Within rVV10, a sheet of HfZr2S3Te3 [P1] (1 ML) is found to have a cleavage energy of 0.4 J/m². Within rVV10, a sheet of Zr2TiSe6 [P-31m] (1 ML) is found to have a cleavage energy of 0.4 J/m². A sheet of WSnS4 [C2/m] (4-layer stack) was studied in rev-vdW-DF2 (remark: doubtful), where its cleavage energy equals 0.3 J/m². A sheet of H2P2ZrO6 [P-3] (2 layers) was studied in PET-OMat-S+D3(BJ) (machine-learned potential), where its cleavage energy equals 0.4 J/m². Within LDA, a sheet of NbS2H [R3m] (4-layer stack) is found to have a cleavage energy of 0.3 J/m². Within r²SCAN+D3(BJ), a sheet of FeRhSe2 [P-4m2] (3 layers) is found to have a cleavage energy of 0.5 J/m². Within rVV10, a sheet of CuC2NH2Br [P-1] (1 ML) is found to have a cleavage energy of 0.3 J/m². Within MACE-MPA-0+D3(BJ) (machine-learned potential), a sheet of FeC6Sn2N6 [P-3] (2 layers) is found to have a cleavage energy of 1.1 J/m². A sheet of silicon monotelluride (SiTe) [R-3m] (3-layer stack) was studied in r²SCAN+rVV10, where its cleavage energy equals 0.3 J/m². A sheet of InSbSe [Cm] (2-layer stack) was studied in HSE06+D3, where its cleavage energy equals 0.2 J/m². A sheet of molybdenum(IV) telluride (MoTe2) [P-6m2] (1 ML) was studied in r²SCAN+rVV10, where its cleavage energy equals 0.3 J/m². A sheet of Mn2GeBr6 [C2/m] (1 ML) was studied in vdW-DF-C09, where its cleavage energy equals 0.3 J/m². A sheet of HfZrSnS6 [R3] (2-layer stack) was studied in r²SCAN+D3(BJ)+SOC, where its cleavage energy equals 0.3 J/m². A sheet of PbGe2Br6 [C2/m] (1 layer) was studied in r²SCAN+rVV10, where its cleavage energy equals 0.2 J/m². Within rVV10, a sheet of MnSbTe [P3m1] (3-layer stack) is found to have a cleavage energy of 0.8 J/m². A sheet of In2ZrI6 [R-3] (4 layers) was studied in r²SCAN+rVV10, where its cleavage energy equals 0.2 J/m².